DFT results

crystal & symmetry & theory & remark & result \\
\hline
D0a TaNi$_3$ & - & r2SCAN & - & magnetic moment 0.00 μB per formula unit \\
TiVCoHg & P4/nmm & r2SCAN & - & magnetic moment per formula unit 1.6 μB \\
enargite Cu$_3$AsS$_4$ & - & HSEsol & - & total magnetic moment per formula unit 0.00 μB \\
Ba2YFe3O8 & P4/mmm & BEEF-vdW & other calculations of this phase find no net moment & total spin moment 12.81 μB/formula unit \\
LaMnAgGe$_2$ & I$\bar{4}$m2 & r2SCAN & - & total spin moment per formula unit 4.1 μB \\
(N$_2$Se$_2$S)(CF$_3$SO$_3$) & P2$_1$/c & r2SCAN+rVV10 & - & net moment 0.00 μB/formula unit \\
Zr$_2$CN & R$\bar{3}$m & r2SCAN & - & total magnetic moment 0.00 μB per formula unit \\
Zn$_3$Ga$_4$Hf$_8$N$_8$S$_2$Cl$_4$ & P$\bar{3}$ & r2SCAN+rVV10 & - & total magnetic moment per formula unit 0.00 μB \\
SrMnZr$_2$N$_4$ & Cmcm & r2SCAN & - & total magnetic moment 0.00 μB/formula unit \\
In$_3$O$_4$F & P$\bar{3}$ & optB86b-vdW & - & total spin moment 0.00 μB/formula unit \\
Al$_2$Au$_2$Nd & P4/nmm & r2SCAN & 4f moments left out & total spin moment 0.00 μB per formula unit \\
WMnB & Pnma & r2SCAN & - & net magnetic moment 1.91 μB per formula unit \\
Fe$_9$O$_{10}$ & P$\bar{1}$ & r2SCAN+U & - & total spin moment per formula unit 6.00 μB \\
Se$_{11}$S & P2 & r2SCAN+rVV10 & - & net magnetic moment 0.00 μB per formula unit \\
LiTa2WB6 & P-1 & PBE & - & net magnetic moment 0.00 μB/formula unit \\
PtTe5 & P2/m & r2SCAN & - & total spin moment per formula unit 0.00 μB \\